Task: estimate the r2SCAN result for CuAg5 (P4/mmm).
Answer: Cu-site V_zz -0.16 ×10²¹ V/m², η of the EFG at Cu 0.00, absolute value of eQV_zz/h at the copper nucleus 0.827 MHz and highest NQR transition frequency for Cu 0.413 MHz

Task: estimate the r2SCAN result for Cs2PbF6 (P-3m1).
Answer: Cs-site V_zz -1.08 ×10²¹ V/m², η of the EFG at Cs 0.00, absolute value of eQV_zz/h at the cesium nucleus 0.090 MHz, highest NQR transition frequency for Cs 0.019 MHz, Pb-site V_zz 8.44 ×10²¹ V/m² and η of the EFG at Pb 0.00

Q: What does r2SCAN give for MnPt6Sn (P4/mmm)?
A: The Mn-site V_zz is 0.02 ×10²¹ V/m², the Sn-site V_zz is 1.40 ×10²¹ V/m² and the η of the EFG at Sn is 0.00.

Task: estimate the r2SCAN result for Hf6MnSn2 (P-62m).
Answer: Mn-site V_zz 3.53 ×10²¹ V/m², η of the EFG at Mn 0.00, absolute value of eQV_zz/h at the manganese nucleus 28.1 MHz, highest NQR transition frequency for Mn 8.44 MHz, Sn-site V_zz 7.87 ×10²¹ V/m² and η of the EFG at Sn 0.00